DFT results

r2SCAN+rVV10 shifted to the HSE06 gap predicts that tetragonal At1 F1 Rb1 (I4/mmm) has a computed onset above band gap of 0.41 eV, an onset of direct absorption at 10 per μm of 4.15 eV, a direct absorption at 589 nm of 1.1 per μm and an efficiency of an ideal solar cell 0.5 μm thick by direct absorption of 10.9 %.

r2SCAN shifted to the HSE06 gap gives tetragonal Gd2 O5 Re1 (I4/m) a computed onset above band gap of 0.08 eV, an onset of direct absorption at 10 per μm of 3.76 eV, a direct absorption at 589 nm of 0.40 per μm and an efficiency of an ideal solar cell 0.5 μm thick by direct absorption of 16.7 %.

r2SCAN+U shifted to the HSE06 gap gives triclinic Al1 Fe1 Mn2 O6 (P1) a computed onset above band gap of 0.04 eV, an onset of direct absorption at 10 per μm of 2.49 eV, a direct absorption at 589 nm of 4.0 per μm and an efficiency of an ideal solar cell 0.5 μm thick by direct absorption of 25.5 %.

r2SCAN+U+rVV10 shifted to the HSE06 gap predicts that monoclinic Ag1 Cl5 Fe1 Rb1 (C2/c) has a computed onset above band gap of 0.00 eV, an onset of direct absorption at 10 per μm of 1.94 eV, a direct absorption at 589 nm of 9.1 per μm and an efficiency of an ideal solar cell 0.5 μm thick by direct absorption of 23.7 %.

r2SCAN+U shifted to the HSE06 gap gives monoclinic Ba1 La1 Mn1 O6 Sn1 (Cm) a computed onset above band gap of 0.58 eV, an onset of direct absorption at 10 per μm of 2.90 eV, a direct absorption at 589 nm of 0.00 per μm and an efficiency of an ideal solar cell 0.5 μm thick by direct absorption of 6.7 %.

r2SCAN+rVV10 shifted to the HSE06 gap predicts that C16H12FeN8 (C2/c) has a computed onset above band gap of 0.02 eV, an onset of direct absorption at 10 per μm of 3.14 eV, a direct absorption at 589 nm of 0.00 per μm and an efficiency of an ideal solar cell 0.5 μm thick by direct absorption of 7.6 %.

r2SCAN+rVV10 shifted to the HSE06 gap predicts that monoclinic S4 Sc1 Ta1 (P2/m) has a computed onset above band gap of 0.12 eV, an onset of direct absorption at 10 per μm of 2.05 eV, a direct absorption at 589 nm of 14 per μm and an efficiency of an ideal solar cell 0.5 μm thick by direct absorption of 21.5 %.

r2SCAN+rVV10 shifted to the HSE06 gap predicts that monoclinic Mn1 Np2 Se6 Tl2 (C2/m) has a computed onset above band gap of 0.11 eV, an onset of direct absorption at 10 per μm of 2.11 eV, a direct absorption at 589 nm of 9.8 per μm and an efficiency of an ideal solar cell 0.5 μm thick by direct absorption of 26.5 %.

r2SCAN shifted to the HSE06 gap gives Y3CuSiSe7 (P63) a computed onset above band gap of 0.48 eV, an onset of direct absorption at 10 per μm of 3.32 eV, a direct absorption at 589 nm of 0.00 per μm and an efficiency of an ideal solar cell 0.5 μm thick by direct absorption of 5.4 %.

r2SCAN shifted to the HSE06 gap predicts that monoclinic Ca3 Ce2 N6 Pu1 (C2/m) has a computed onset above band gap of 0.14 eV, an onset of direct absorption at 10 per μm of 2.03 eV, a direct absorption at 589 nm of 12 per μm and an efficiency of an ideal solar cell 0.5 μm thick by direct absorption of 23.7 %.

r2SCAN shifted to the HSE06 gap predicts that monoclinic Hg1 Li1 O5 Pu1 (C2/c) has a computed onset above band gap of 0.24 eV, an onset of direct absorption at 10 per μm of 2.98 eV, a direct absorption at 589 nm of 0.00 per μm and an efficiency of an ideal solar cell 0.5 μm thick by direct absorption of 7.6 %.

r2SCAN+rVV10 shifted to the HSE06 gap gives triclinic C9H3F5O2 (P-1) a computed onset above band gap of 0.05 eV, an onset of direct absorption at 10 per μm of 3.65 eV, a direct absorption at 589 nm of 0.00 per μm and an efficiency of an ideal solar cell 0.5 μm thick by direct absorption of 0.7 %.

r2SCAN+rVV10 shifted to the HSE06 gap predicts that orthorhombic Ba2 In1 S5 Tb1 (Cmc2_1) (remark: 4f levels left out) has a computed onset above band gap of 0.12 eV, an onset of direct absorption at 10 per μm of 3.86 eV, a direct absorption at 589 nm of 0.00 per μm and an efficiency of an ideal solar cell 0.5 μm thick by direct absorption of 6.9 %.

r2SCAN+rVV10 shifted to the HSE06 gap predicts that monoclinic S3 Si1 Sn1 (P2_1/c) has a computed onset above band gap of 0.11 eV, an onset of direct absorption at 10 per μm of 3.27 eV, a direct absorption at 589 nm of 0.00 per μm and an efficiency of an ideal solar cell 0.5 μm thick by direct absorption of 10.5 %.

r2SCAN shifted to the HSE06 gap gives triclinic Ca3 Mn3 N5 (P-1) a computed onset above band gap of 0.06 eV, an onset of direct absorption at 10 per μm of 1.41 eV, a direct absorption at 589 nm of 24 per μm and an efficiency of an ideal solar cell 0.5 μm thick by direct absorption of 31.9 %.

r2SCAN shifted to the HSE06 gap+SOC gives tetragonal As1 At1 Zn2 (I-42d) a computed onset above band gap of 0.14 eV, an onset of direct absorption at 10 per μm of 2.79 eV, a direct absorption at 589 nm of 5.0 per μm and an efficiency of an ideal solar cell 0.5 μm thick by direct absorption of 28.9 %.

r2SCAN shifted to the HSE06 gap predicts that rhombohedral Cl1 Cu3 S3 Te1 (R3m) has a computed onset above band gap of 0.06 eV, an onset of direct absorption at 10 per μm of 2.28 eV, a direct absorption at 589 nm of 4.8 per μm and an efficiency of an ideal solar cell 0.5 μm thick by direct absorption of 22.5 %.

r2SCAN+U+rVV10 shifted to the HSE06 gap predicts that monoclinic Bi1 Cr1 I6 Rb1 (C2) has a computed onset above band gap of 0.07 eV, an onset of direct absorption at 10 per μm of 4.39 eV, a direct absorption at 589 nm of 0.00 per μm and an efficiency of an ideal solar cell 0.5 μm thick by direct absorption of 3.0 %.

r2SCAN+rVV10 shifted to the HSE06 gap gives triclinic Ag5 Cl12 Hg1 (P-1) a computed onset above band gap of 0.02 eV, an onset of direct absorption at 10 per μm of 1.64 eV, a direct absorption at 589 nm of 9.4 per μm and an efficiency of an ideal solar cell 0.5 μm thick by direct absorption of 31.9 %.

r2SCAN+rVV10 shifted to the HSE06 gap gives RbCuTe (C2/m) a computed onset above band gap of 0.31 eV, an onset of direct absorption at 10 per μm of 3.04 eV, a direct absorption at 589 nm of 1.5 per μm and an efficiency of an ideal solar cell 0.5 μm thick by direct absorption of 21.6 %.

r2SCAN shifted to the HSE06 gap gives trigonal Ba5 F2 Ga6 (P-3c1) a computed onset above band gap of 0.35 eV, an onset of direct absorption at 10 per μm of 1.41 eV, a direct absorption at 589 nm of 39 per μm and an efficiency of an ideal solar cell 0.5 μm thick by direct absorption of 21.4 %.

r2SCAN+rVV10 shifted to the HSE06 gap gives monoclinic Bi2 Cl1 Ga1 Se4 (C2/m) a computed onset above band gap of 0.36 eV, an onset of direct absorption at 10 per μm of 2.36 eV, a direct absorption at 589 nm of 2.0 per μm and an efficiency of an ideal solar cell 0.5 μm thick by direct absorption of 21.3 %.

r2SCAN+rVV10 shifted to the HSE06 gap predicts that CsRbPdS2 (Imm2) has a computed onset above band gap of 0.69 eV, an onset of direct absorption at 10 per μm of 3.35 eV, a direct absorption at 589 nm of 0.00 per μm and an efficiency of an ideal solar cell 0.5 μm thick by direct absorption of 4.6 %.

r2SCAN shifted to the HSE06 gap predicts that orthorhombic Ag1 Se2 V1 (Pbcm) has a computed onset above band gap of 0.15 eV, an onset of direct absorption at 10 per μm of 1.55 eV, a direct absorption at 589 nm of 18 per μm and an efficiency of an ideal solar cell 0.5 μm thick by direct absorption of 28.7 %.